ordered Sn0.125Ge0.125Si0.75 (space group P-42m), +2.4% biaxial strain in the (001) plane; WC; calculated minimum direct band gap 0.164 eV
Ca5MgSe6 (space group P-62m); vdW-DF-cx; calculated minimum direct band gap 2.558 eV